DFT results

Formula; Symmetry; Theory; DOS(EF) (with SOC) [per eV per atom]
Ba2Rh3PdSn4; P-4m2; DFT (r2SCAN); 0.72
Pd2CuSn4; R-3m; DFT (r2SCAN); 0.38
AuGe2Se2; C2/m; r2SCAN+rVV10; 0.23
Sc6GaBi2; P-62m; DFT (r2SCAN); 0.67